DFT results

Compound & Symmetry & Method & Result \\
\hline
Mn3Rh2Pt & P-3m1 & r2SCAN & unit cell volume (Z = 2) 170.7 Å³ \\
Li6WO6 & R-3 & PBEsol & unit cell volume (hexagonal axes) 390.5 Å³; number of atoms in the cell 39 \\
Ba10Ag4Au & R-3m & r2SCAN & unit cell volume (hexagonal axes) 1987 Å³; number of atoms in the cell 45 \\
Rh2Cu3Zn3 & Pmmm & r2SCAN & unit cell volume (Z = 1) 101.6 Å³ \\
YBeSi2 & Cmcm & r2SCAN+rVV10 & unit cell volume (16 atoms) 260.2 Å³; volume per atom 16.26 Å³ \\
TiCoCuAl & P4mm & r2SCAN & unit cell volume 51.11 Å³; number of formula units Z 1; volume per atom 12.78 Å³ \\
Pb2(BO3)F & P1 & r2SCAN & unit cell volume (21 atoms) 330.1 Å³ \\
Pb2MnO4 & P-42_1c & rVV10 & unit cell volume (Z = 8) 875.8 Å³ \\